compound, space group, functional, r2SCAN-calculated λ × mean-squared phonon energy [meV²], ω_log [meV]
Ni7Sn8, P2/m, r2SCAN, 65, 14.2